Computed values

DFT (PBEsol) gives YScIn₂N₄ (I4̄m2) ((001) plane strained biaxially by +1.5%) an energy difference ΔE with respect to the unstrained lattice of 4.574 meV atom⁻¹ and an average in-plane stress (tensile positive) of 3.772 GPa.
MEAM (force field) predicts that PdCu₂ (C2/m) (-1.2% uniaxial deformation along [100]) has an energy difference ΔE with respect to the unstrained lattice of 0.650 meV atom⁻¹ and a tension-positive uniaxial stress of -1.396 GPa.
SG4 predicts that InGaPSb (P222₁) ((001) plane strained biaxially by +1%) has an energy difference ΔE with respect to the unstrained lattice of 1.304 meV atom⁻¹ and an average in-plane stress (tensile positive) of 0.824 GPa.
LAK gives silver fluoride (P6₃/mmc) ((0001) plane strained biaxially by -1.2%) an energy difference ΔE with respect to the unstrained lattice of 0.912 meV atom⁻¹ and an average in-plane stress (tensile positive) of -0.645 GPa.
GFN1-xTB (tight binding) predicts that CuAu-ordered Ga₀.₅Al₀.₅As ((100) plane strained biaxially by -0.75%) has an energy difference ΔE with respect to the unstrained lattice of 0.923 meV atom⁻¹ and an average in-plane stress (tensile positive) of -0.870 GPa.
r2SCAN meta-GGA predicts that scheelite-type calcium tungstate (+3.38% [110]/[001] shear strain) has an energy difference ΔE with respect to the unstrained lattice of 1.574 meV atom⁻¹ and a shear stress σ_s of 1.144 GPa.
rigid-ion Morse (force field) predicts that Mg₇MnO₈ (P4/mmm) (uniaxial strain ∥ [110]: +1%, transverse dimensions constant) has an energy difference ΔE with respect to the unstrained lattice of 0.859 meV atom⁻¹ and a tension-positive uniaxial stress of 2.814 GPa.
DFT (PBEsol) predicts that Fe₄ZnGa₃ (R3̄m) (uniaxial strain ∥ [11̄00]: -2.4%, transverse dimensions constant) (remark: doubtful) has an energy difference ΔE with respect to the unstrained lattice of 7.536 meV atom⁻¹.